Task: estimate the vdW-DF3-opt1 result for trigonal SnAlO3 (space group P-31m, #162).
Answer: volume 13.9 Å^3/atom